First-principles data

compound; space group; method; band gap Eg neglecting spin-orbit coupling (r2SCAN) [eV]
orthorhombic Ba3MoN4; No. 61; r²SCAN; 2.14
triclinic C8H8Ag2N6O11Zn; No. 2; r²SCAN; 2.55
triclinic C13H12N2O5; No. 2; r²SCAN; 1.58
rhombohedral CaHfO3; No. 148; r²SCAN; 5.66
monoclinic ordered In0.75Ga0.25N; No. 8; r²SCAN; 0.33
cubic Cs2TlYF6; No. 225; r²SCAN; 5.31
monoclinic LiHP2O6; No. 15; r²SCAN; 6.57
monoclinic CaGeO3; No. 15; r²SCAN; 3.99